Simulation summary

| formula | space group | case | method | result |
|---|---|---|---|---|
| trigonal La<sub>3</sub>SbSe<sub>2</sub> | P-3m1 | - | r²SCAN+rVV10 | colour CIELAB (L*) 57; colour CIELAB (a*) 0.00; colour CIELAB (b*) -2; colour CIELAB (C*) 2 |
| tetragonal Co-Ni-Pt compound Co<sub>5</sub>Ni<sub>4</sub>Pt<sub>4</sub> | I4/m | - | r2SCAN | bulk modulus 226 GPa |
| orthorhombic Fe-Ni compound FeNi<sub>3</sub> | Pmmn | - | r2SCAN | resistivity times mean free path along worst axis 9.69 ×10⁻¹⁶ Ω m²; spin polarisation of current 79 % |
| monoclinic YTeSe | C2/m | - | r²SCAN+rVV10 | net moment 0.00 μB/atom |
| InSbTe3 | Cm | - | rVV10 | lattice constant a 7.587 Å; lattice constant b 4.391 Å; lattice constant c 10.33 Å; density 6.173 g/cm³; mean distance to the nearest neighbour 3.035 Å; mean distance from Te to its 3 nearest neighbours 3.069 Å |
| β-AlF<sub>3</sub> | - | hydrogen interstitial (H<sub>i</sub>) | r²SCAN with HSE06 band edges | transition level above valence band (+1/0) 6.79 eV; transition level above valence band (0/-1) 7.56 eV; transition level below conduction band (0/-1) 2.69 eV |
| rhombohedral cobalt ruthenium silicide Co<sub>2</sub>RuSi<sub>2</sub> | R3m | in the Co<sub>2</sub>NiSi<sub>2</sub> lattice | HISS | calculated band gap 0.00 eV |
| C14H24Ge2 | C2/m | at 4 GPa | PET-MAD-S 1.6+D3(BJ) (machine-learned potential) | volume 8.1 Å³/atom |